Compound & Symmetry & System & Theory & Peak electron drift velocity [10⁷ cm/s] & Field strength at which the electron drift velocity rises to 90% of its maximum [kV/cm] & Electric field at peak electron drift velocity [kV/cm] & Relative decrease in electron velocity between the peak-velocity field and twice that field [%] & v$_{drift}$ (electrons, F = 100 kV/cm) [10⁷ cm/s] & Ensemble-averaged electron energy at a field strength of 100 kV/cm [eV] \\
\hline
CuCd$_2$GaTe$_4$ (copper cadmium gallium telluride) & I-4, No. 82 & bands: hse06, direction: fastest, kelvin: 300, field: 100, length: 50 & ensemble Monte Carlo (on r2SCAN's valleys corrected by HSE06) & 1.23 & 5.6 & 7.8 & 22 & 0.44 & 0.721 \\